Calculated properties

When Si2GeSn (space group R-3m) is calculated with DFT-HSE06, the unit cell volume (hexagonal axes) is 581.6 Å³, the number of formula units Z is 6 and the volume per atom is 24.23 Å³.